Task: estimate the HSE06 result for CsGeH₃ (R3m, #160).
Answer: conventional cell volume (hexagonal axes) 309.3 Å³, number of formula units Z 3 and volume per atom 20.62 Å³

Q: What does HISS give for YMnRuSi₂ (I4̄m2, #119)?
A: The unit cell volume (10 atoms) is 164.8 Å³.

Q: What does PET-OMAD-S (machine-learned potential) give for La₂In₃Sn (Cm, #8)?
A: The cell volume V (12 atoms) is 331.0 Å³ and the volume per atom is 27.58 Å³.

Q: What does r2SCAN give for tetragonal Sr₃Ru₂O₇?
A: The unit cell volume (24 atoms) is 316.5 Å³.